Simulation summary

Formula; Space group; System; Method; Result
Cu2InGaS4; I-42m; at 300 K; r2SCAN meta-GGA; "frequency at 50% cumulative lattice thermal conductivity 39 cm-1; frequency at 90% cumulative lattice thermal conductivity 69 cm-1"
PdAlO2; R-3m; -; r2SCAN meta-GGA; "Al–O nearest-neighbor distance 1.89 Å; Pd–O nearest-neighbor distance 2.03 Å"